First-principles data

We ran r²SCAN+rVV10 on URuSb [P6̄2m, #189] and found that its theoretical band gap is 0.00 eV.

We ran r²SCAN+U on Rb3VCl6 [R-3m] and found that its theoretical density is 2.58 g cm⁻³.